{"compound": "KNb₃O₈", "space_group": "#63", "method": "r²SCAN", "ion-clamped dielectric constant": 3.88, "min. optical phonon freq. [cm^-1]": 55, "max. Gamma-point phonon frequency (incl. LO/TO splitting) [cm^-1]": 1000, "highest principal index of refraction": 2.04, "maximum principal value of the niobium Born effective charge tensor [e]": 6.70}